When La5InS4 (No. 87) is calculated with r2SCAN+rVV10, the spectral reflectance R(λ) at 450 nm is 30 %, the spectral reflectance R(λ) at 550 nm is 35 %, the spectral reflectance R(λ) at 633 nm is 40 % and the spectral reflectance R(λ) at 650 nm is 41 %.
When Mg2Pd2Au3 (No. 12) is calculated with r2SCAN meta-GGA, the spectral reflectance R(λ) at 450 nm is 52 %, the spectral reflectance R(λ) at 550 nm is 59 %, the spectral reflectance R(λ) at 633 nm is 63 % and the spectral reflectance R(λ) at 650 nm is 63 %.
When La8CuZn2 (C2/m) is calculated with r2SCAN meta-GGA, the spectral reflectance R(λ) at 450 nm is 66 %, the spectral reflectance R(λ) at 550 nm is 69 %, the spectral reflectance R(λ) at 633 nm is 69 % and the spectral reflectance R(λ) at 650 nm is 69 %.
We ran r2SCAN meta-GGA on Zr3RuCu2 (No. 123) and found that its spectral reflectance R(λ) at 450 nm is 44 %, its spectral reflectance R(λ) at 550 nm is 50 %, its spectral reflectance R(λ) at 633 nm is 56 % and its spectral reflectance R(λ) at 650 nm is 56 %.
We ran r2SCAN meta-GGA on Mg2PdIn8 (P4/mmm) and found that its spectral reflectance R(λ) at 450 nm is 86 %, its spectral reflectance R(λ) at 550 nm is 86 %, its spectral reflectance R(λ) at 633 nm is 86 % and its spectral reflectance R(λ) at 650 nm is 86 %.
We ran r2SCAN meta-GGA on LaRh6As4 (P-6m2) and found that its spectral reflectance R(λ) at 450 nm is 48 %, its spectral reflectance R(λ) at 550 nm is 53 %, its spectral reflectance R(λ) at 633 nm is 51 % and its spectral reflectance R(λ) at 650 nm is 51 %.
When Ni4CoFeS8 (F-43m) is calculated with r2SCAN meta-GGA, the spectral reflectance R(λ) at 450 nm is 43 %, the spectral reflectance R(λ) at 550 nm is 48 %, the spectral reflectance R(λ) at 633 nm is 49 % and the spectral reflectance R(λ) at 650 nm is 48 %.
When TiRhZn2 (No. 11) is calculated with r2SCAN meta-GGA, the spectral reflectance R(λ) at 450 nm is 48 %, the spectral reflectance R(λ) at 550 nm is 48 %, the spectral reflectance R(λ) at 633 nm is 52 % and the spectral reflectance R(λ) at 650 nm is 54 %.
We ran r2SCAN meta-GGA on Y2MnAl3 (No. 166) and found that its spectral reflectance R(λ) at 450 nm is 48 %, its spectral reflectance R(λ) at 550 nm is 55 %, its spectral reflectance R(λ) at 633 nm is 58 % and its spectral reflectance R(λ) at 650 nm is 58 %.
When PuGa2 (No. 191) is calculated with r2SCAN meta-GGA, the spectral reflectance R(λ) at 450 nm is 44 %, the spectral reflectance R(λ) at 550 nm is 39 %, the spectral reflectance R(λ) at 633 nm is 47 % and the spectral reflectance R(λ) at 650 nm is 48 %.
We ran r2SCAN meta-GGA on Ca2Pd3PtGe4 (No. 115) and found that its spectral reflectance R(λ) at 450 nm is 46 %, its spectral reflectance R(λ) at 550 nm is 66 %, its spectral reflectance R(λ) at 633 nm is 71 % and its spectral reflectance R(λ) at 650 nm is 72 %.
When Y2PdN2 (No. 139) is calculated with r2SCAN meta-GGA, the spectral reflectance R(λ) at 450 nm is 23 %, the spectral reflectance R(λ) at 550 nm is 36 %, the spectral reflectance R(λ) at 633 nm is 45 % and the spectral reflectance R(λ) at 650 nm is 47 %.
We ran r2SCAN meta-GGA on BaAu2Ga5 (No. 71) and found that its spectral reflectance R(λ) at 450 nm is 66 %, its spectral reflectance R(λ) at 550 nm is 65 %, its spectral reflectance R(λ) at 633 nm is 65 % and its spectral reflectance R(λ) at 650 nm is 65 %.
We ran r2SCAN meta-GGA on LaIr2Al3 (No. 63) and found that its spectral reflectance R(λ) at 450 nm is 42 %, its spectral reflectance R(λ) at 550 nm is 49 %, its spectral reflectance R(λ) at 633 nm is 57 % and its spectral reflectance R(λ) at 650 nm is 57 %.
When La3Mg4Ni4 (Immm) is calculated with r2SCAN meta-GGA, the spectral reflectance R(λ) at 450 nm is 58 %, the spectral reflectance R(λ) at 550 nm is 59 %, the spectral reflectance R(λ) at 633 nm is 61 % and the spectral reflectance R(λ) at 650 nm is 61 %.
We ran r2SCAN meta-GGA on SrMgAu2Si (No. 119) and found that its spectral reflectance R(λ) at 450 nm is 61 %, its spectral reflectance R(λ) at 550 nm is 59 %, its spectral reflectance R(λ) at 633 nm is 59 % and its spectral reflectance R(λ) at 650 nm is 58 %.
We ran r2SCAN meta-GGA on YbBe13 (Fm-3c) and found that its spectral reflectance R(λ) at 450 nm is 45 %, its spectral reflectance R(λ) at 550 nm is 54 %, its spectral reflectance R(λ) at 633 nm is 55 % and its spectral reflectance R(λ) at 650 nm is 55 %.
We ran r2SCAN meta-GGA on Ca2PtZn3Ga4 (P-4m2) and found that its spectral reflectance R(λ) at 450 nm is 52 %, its spectral reflectance R(λ) at 550 nm is 61 %, its spectral reflectance R(λ) at 633 nm is 72 % and its spectral reflectance R(λ) at 650 nm is 73 %.
When Y2RhIrGe2 (No. 26) is calculated with r2SCAN meta-GGA, the spectral reflectance R(λ) at 450 nm is 43 %, the spectral reflectance R(λ) at 550 nm is 45 %, the spectral reflectance R(λ) at 633 nm is 40 % and the spectral reflectance R(λ) at 650 nm is 41 %.
We ran r2SCAN meta-GGA on Sc7SiS5 (Cmcm) and found that its spectral reflectance R(λ) at 450 nm is 32 %, its spectral reflectance R(λ) at 550 nm is 40 %, its spectral reflectance R(λ) at 633 nm is 54 % and its spectral reflectance R(λ) at 650 nm is 56 %.
When Y8GeP3Te4 (No. 166) is calculated with r2SCAN+rVV10, the spectral reflectance R(λ) at 450 nm is 31 %, the spectral reflectance R(λ) at 550 nm is 28 %, the spectral reflectance R(λ) at 633 nm is 30 % and the spectral reflectance R(λ) at 650 nm is 31 %.
We ran r2SCAN meta-GGA on Ni2RhSi2 (No. 12) and found that its spectral reflectance R(λ) at 450 nm is 45 %, its spectral reflectance R(λ) at 550 nm is 48 %, its spectral reflectance R(λ) at 633 nm is 48 % and its spectral reflectance R(λ) at 650 nm is 48 %.
We ran r2SCAN meta-GGA on Fe6CoAl (No. 123) and found that its spectral reflectance R(λ) at 450 nm is 53 %, its spectral reflectance R(λ) at 550 nm is 54 %, its spectral reflectance R(λ) at 633 nm is 56 % and its spectral reflectance R(λ) at 650 nm is 56 %.
We ran r2SCAN meta-GGA on Y7Rh2Se2 (No. 44) and found that its spectral reflectance R(λ) at 450 nm is 36 %, its spectral reflectance R(λ) at 550 nm is 39 %, its spectral reflectance R(λ) at 633 nm is 46 % and its spectral reflectance R(λ) at 650 nm is 47 %.
We ran r2SCAN+rVV10 on Y3In3TiS8 (No. 166) and found that its spectral reflectance R(λ) at 450 nm is 29 %, its spectral reflectance R(λ) at 550 nm is 24 %, its spectral reflectance R(λ) at 633 nm is 24 % and its spectral reflectance R(λ) at 650 nm is 25 %.
When VNi2B4 (No. 71) is calculated with r2SCAN meta-GGA, the spectral reflectance R(λ) at 450 nm is 46 %, the spectral reflectance R(λ) at 550 nm is 51 %, the spectral reflectance R(λ) at 633 nm is 53 % and the spectral reflectance R(λ) at 650 nm is 53 %.
When KMnTc2O8 (No. 164) is calculated with r2SCAN meta-GGA, the spectral reflectance R(λ) at 450 nm is 19 %, the spectral reflectance R(λ) at 550 nm is 11 %, the spectral reflectance R(λ) at 633 nm is 19 % and the spectral reflectance R(λ) at 650 nm is 21 %.
When Ta5Ga (No. 65) is calculated with r2SCAN meta-GGA, the spectral reflectance R(λ) at 450 nm is 51 %, the spectral reflectance R(λ) at 550 nm is 56 %, the spectral reflectance R(λ) at 633 nm is 58 % and the spectral reflectance R(λ) at 650 nm is 58 %.
When La2MgPd3As4 (No. 115) is calculated with r2SCAN meta-GGA, the spectral reflectance R(λ) at 450 nm is 45 %, the spectral reflectance R(λ) at 550 nm is 45 %, the spectral reflectance R(λ) at 633 nm is 44 % and the spectral reflectance R(λ) at 650 nm is 43 %.
We ran r2SCAN meta-GGA on Ba4AgBi3O12 (No. 229) and found that its spectral reflectance R(λ) at 450 nm is 20 %, its spectral reflectance R(λ) at 550 nm is 19 %, its spectral reflectance R(λ) at 633 nm is 18 % and its spectral reflectance R(λ) at 650 nm is 17 %.
We ran r2SCAN meta-GGA on AgNi2S4 (No. 227) and found that its spectral reflectance R(λ) at 450 nm is 41 %, its spectral reflectance R(λ) at 550 nm is 43 %, its spectral reflectance R(λ) at 633 nm is 47 % and its spectral reflectance R(λ) at 650 nm is 48 %.
When Fe3Ni5 (No. 65) is calculated with r2SCAN meta-GGA, the spectral reflectance R(λ) at 450 nm is 62 %, the spectral reflectance R(λ) at 550 nm is 64 %, the spectral reflectance R(λ) at 633 nm is 64 % and the spectral reflectance R(λ) at 650 nm is 64 %.